Calculated properties

calcium tungstate in No. 88, +2% (100) biaxial strain by DFT (r2SCAN) → electron effective mass 3.15 m_e
In₀.₁₈₇₅Ga₀.₈₁₂₅As₀.₁₈₇₅Sb₀.₈₁₂₅–AlₓGa₁₋ₓSb (x = 0.6875) heterointerface on a (110) InAs substrate by HSE06+SOC → electron barrier from the first layer into the second 0.696 eV, hole barrier from the first layer into the second 0.210 eV, computed first layer's gap 0.367 eV, computed second layer's gap 1.273 eV